NiTe in No. 166
functional: r²SCAN+rVV10
B$_{0}$: 48 GPa
lab value: NiTe (P63/mmc): bulk modulus 103 GPa

MgCdTe$_{2}$ in No. 38, temp. 300 K
functional: r²SCAN+rVV10
grain-interior phonon thermal conductivity parallel to a at 100 nm grain size: 2.6 W m-1 K-1
lattice thermal conductivity along the b axis within a single 100 nm grain: 0.85 W m-1 K-1
single-grain lattice thermal conductivity κ$_{l}$ (c axis, 100 nm grain): 0.87 W m-1 K-1

BaSr$_{4}$Ca in No. 123
functional: r2SCAN
remark: metallic, and in good metals electrons carry most of the heat
B/G: 1.92
longitudinal sound velocity: 2.76 km/s
speed of sound (transverse waves): 1.53 km/s
average sound speed v$_{avg}$: 1.71 km/s
θ$_{Debye}$: 133 K
κ$_{L}$,min: 0.22 W m-1 K-1

Mg5CoO6 in C2/m
functional: r²SCAN+U
remark: without LO-TO splitting
highest optical phonon frequency at Γ: 578 cm⁻¹